| crystal | symmetry | functional | theoretical energy gap for one spin direction [eV] |
|---|---|---|---|
| CaYMn₂O₆ (calcium yttrium manganese oxide) | Pmn2₁ | HSE06 | 4.63 |
| Ruddlesden–Popper Sr₄Ru₃O₁₀ | Cmce | HSE06 | 2.06 |
| Ba₃ScSn₂O₉ (barium scandium tin oxide) | P3̄m1 | HSE06 | 4.73 |